Simulation summary

Within DFT (PBEsol), MgCd2ZnS4 (P-42m) is found to have a unit-cell volume of 181.8 Å³ and a number of formula units Z of 1.